Simulation summary

compound  space group  case  method  remark  specific surface energy [J/m²]
Co14Al intermetallic  P4_2/mnm, #136  (210) facet  r2SCAN meta-GGA  -  2.3
Pd4ZnAl3 intermetallic  I4/mmm, #139  (114) facet  r2SCAN meta-GGA  -  1.4
EuC2  I4/mmm  (110) surface, ending in EuC2 over EuC2  r2SCAN meta-GGA  -  0.6
Cu3Ta4O12  R3c  (02-21) surface  r2SCAN meta-GGA  -  1.1
VMo4Si3 (vanadium molybdenum silicide)  I4/mcm, #140  (411) facet  r2SCAN meta-GGA  -  2.6
RbLa2Te3 (rubidium lanthanum telluride)  P6_3/mmc, #194  (10-11) facet  r2SCAN+rVV10  -  0.6
OsNb8Mo3O32 (osmium niobium molybdenum oxide)  P1, #1  (201) facet  r2SCAN meta-GGA  -  0.7
BiMgSe2 (bismuth magnesium selenide)  R-3m, #166  (01-12) facet  r2SCAN+rVV10  perhaps lowered by a distortion  0.1
Ag2Cu7  I4/mmm  (101) surface, 10.9 Å film  MACE-MPA-0 (machine-learned potential)  -  1.2
SrBAsO5 (strontium boroarsenate)  P3_1, #144  (11-20) facet  r2SCAN meta-GGA  -  0.6
VPd  Pnma  (100) surface, 13.8 Å film  r2SCAN meta-GGA  -  1.4
Rh2BeAl intermetallic  P4/mmm, #123  (101) facet  r2SCAN meta-GGA  -  2.5